MnGeS4 in C2/m by r²SCAN+rVV10 -> volume 19.1 Å3/atom